Calculated properties

Within PBE+U, Li2MgMnF7 in Ima2 is found to have a volume of the unit cell (44 atoms) of 541.6 Å³.
Nb2Mo2CN3 in P3m1, #156 was studied in PBEsol, where its volume of the unit cell equals 83.05 Å³ and its number of atoms in the cell equals 8.
Within r²SCAN, Pb2TiTcO6 in Imma is found to have a volume of the unit cell (40 atoms) of 547.2 Å³.
PbGa2O4 in Pnma, #62 was studied in PBEsol, where its volume of the unit cell (28 atoms) equals 386.7 Å³ and its volume per atom equals 13.81 Å³.
YNiPb in P6_3/mmc, #194 was studied in PBEsol, where its volume of the unit cell (6 atoms) equals 123.9 Å³.
Within OFR2, VTaMoMn in P4_2/mmc, #131 is found to have a volume of the unit cell of 113.2 Å³, a number of atoms in the cell of 8 and a volume per atom of 14.15 Å³.
Sr5LaV2O7N3 in P21 was studied in r²SCAN, where its volume of the unit cell equals 546.5 Å³, its number of atoms in the cell equals 36 and its volume per atom equals 15.18 Å³.
Within r²SCAN, Ga2Al3PAs4 in Imm2, #44 is found to have a volume of the unit cell of 446.7 Å³ and a number of formula units Z of 2.
Within PBE, NiAs-type MoN in P63/mmc is found to have a volume of the unit cell of 40.23 Å³ and a number of atoms in the cell of 4.
Within PET-OMAD-S (machine-learned potential), R8 Ge is found to have a volume of the unit cell (hexagonal axes) of 489.3 Å³, a number of atoms in the cell of 24 and a volume per atom of 20.39 Å³.
TiSi3O8 in Cmmm was studied in PBE+U, where its volume of the unit cell (Z = 2) equals 210.6 Å³.
Within r²SCAN, Sc3AsP in Pmmn, #59 is found to have a volume of the unit cell (10 atoms) of 200.0 Å³.
Within PBEsol, HgPbSn2Te4 in P2/m, #10 is found to have a volume of the unit cell (Z = 1) of 245.0 Å³ and a volume per atom of 30.63 Å³.
Nb7Mo in P4/mmm was studied in LDA, where its volume of the unit cell equals 134.4 Å³ and its number of formula units Z equals 1.
Within PET-OMAD-S (machine-learned potential), Zn5S3SeTe in Imm2 is found to have a volume of the unit cell of 429.0 Å³ and a number of formula units Z of 2.
Ba5In4Te4S7 in Imm2 was studied in revPBE, where its volume of the unit cell equals 1365 Å³ and its number of atoms in the cell equals 40.